{"formula": "hexagonal vanadium diboride (10-11)/face-centered cubic gold(111), lattice match 2", "xc": "r2SCAN+rVV10", "work of separation per unit area [J/m^2]": 2.21, "smallest cross-interface atomic separation [Å]": 2.20, "contact potential difference V_CPD [eV]": -0.433}
{"formula": "hexagonal chromium aluminum carbide (0001)/rhombohedral KNdTe2(10-14)", "xc": "r2SCAN+rVV10", "remark": "this method failed a lab check: work of separation", "work of separation per unit area [J/m^2]": 1.75}
{"formula": "fcc copper(100)/face-centered cubic aluminum(100)", "xc": "r2SCAN+rVV10", "work of separation per unit area [J/m^2]": 3.21, "smallest cross-interface atomic separation [Å]": 2.41, "contact potential difference V_CPD [eV]": 0.275}
{"formula": "cobalt aluminide (110) on a TaN-terminated ε-TaN-type tantalum nitride (11−21) substrate", "xc": "r2SCAN+rVV10", "interface separation energy [J/m^2]": 3.25, "effective work of adhesion min(W_sep, 2γ_metal) [J/m^2]": 3.25, "equilibrium contact angle [°]": 77, "interfacial distance [Å]": 2.02}
{"formula": "hexagonal molybdenum disulfide (0001)/tetragonal Sr3Ti2O7(001)", "xc": "r2SCAN+rVV10", "work of separation per unit area [J/m^2]": 0.440, "smallest cross-interface atomic separation [Å]": 3.21, "interface dipole [eV]": 0.745}
{"formula": "ζ-Fe2N-type ditungsten carbide (101)/hexagonal titanium(10-10)", "xc": "r2SCAN+rVV10", "work of separation per unit area [J/m^2]": 5.69, "smallest cross-interface atomic separation [Å]": 1.98, "contact potential difference V_CPD [eV]": 0.315}
{"formula": "orthorhombic Y3Ge4(001)/orthorhombic zinc germanium nitride (010)", "xc": "r2SCAN+rVV10", "remark": "this method failed a lab check: work of separation", "work of separation per unit area [J/m^2]": 2.16}
{"formula": "face-centered cubic palladium(100)/4H silicon carbide (11-20)", "xc": "r2SCAN+rVV10", "remark": "this method failed a lab check: work of separation", "work of separation per unit area [J/m^2]": 3.65}
{"formula": "copper(111) on a N-terminated ditantalum nitride (0001) substrate", "xc": "r2SCAN+rVV10", "interface separation energy [J/m^2]": 1.97, "effective work of adhesion min(W_sep, 2γ_metal) [J/m^2]": 1.97, "equilibrium contact angle [°]": 86.3, "interfacial distance [Å]": 1.56}
{"formula": "hexagonal gallium nitride (11-20)/palmierite-type barium orthovanadate (0001)", "xc": "r2SCAN+rVV10", "work of separation per unit area [J/m^2]": 0.674, "smallest cross-interface atomic separation [Å]": 2.00, "interface dipole [eV]": 3.30}
{"formula": "osmium(0001) on an yttrium orthosilicate (001) substrate", "xc": "r2SCAN+rVV10", "remark": "this method failed a lab check: a work of adhesion's change between two substrates", "interface separation energy [J/m^2]": 1.08, "effective work of adhesion min(W_sep, 2γ_metal) [J/m^2]": 1.08, "equilibrium contact angle [°]": 135}
{"formula": "rhombohedral alumina(01-12)/monoclinic Zn3Mo2O9(101)", "xc": "r2SCAN+rVV10", "work of separation per unit area [J/m^2]": 1.15, "smallest cross-interface atomic separation [Å]": 1.83, "interface dipole [eV]": -0.04}
{"formula": "tetragonal lead titanate (100)/orthorhombic perovskite barium titanate (100)", "xc": "r2SCAN+rVV10", "work of separation per unit area [J/m^2]": 2.62, "smallest cross-interface atomic separation [Å]": 1.99, "interface dipole [eV]": 3.08}
{"formula": "cubic ruthenium aluminide (100)/hexagonal perovskite Ba5Nb4O15(0001)", "xc": "r2SCAN+rVV10", "remark": "this method failed a lab check: work of separation", "work of separation per unit area [J/m^2]": 1.25}
{"formula": "body-centered cubic lithium(100)/tetragonal VNi3(001)", "xc": "r2SCAN+rVV10", "work of separation per unit area [J/m^2]": 2.54, "smallest cross-interface atomic separation [Å]": 2.42, "contact potential difference V_CPD [eV]": -1.52}
{"formula": "body-centered cubic molybdenum(110)/titanium disilicide (010) (Fddd), lattice match 2", "xc": "r2SCAN+rVV10", "work of separation per unit area [J/m^2]": 4.19, "smallest cross-interface atomic separation [Å]": 2.44, "contact potential difference V_CPD [eV]": 0.172}